Simulation summary

At the GGA-PBEsol level, the (0001) surface of dhcp Pd (space group P63/mmc) (11.3 Å film) shows a surface energy of 1.62 J/m^2. In experiments on Pd (fcc, Fm-3m), the mean surface energy is 2.1 J/m².